DFT results

* tin sulfide SnS₂ (R3̄m): HSE06 with spin-orbit coupling difference between the direct and fundamental band gaps (HSE06+SOC) 0.24 eV, HSE06 band gap reduction due to spin-orbit coupling 0.00 eV
* thallium copper gallium selenide Tl₂Cu₃GaSe₄ (C222): HSE06 with spin-orbit coupling difference between the direct and fundamental band gaps (HSE06+SOC) 0.10 eV, HSE06 band gap reduction due to spin-orbit coupling 0.15 eV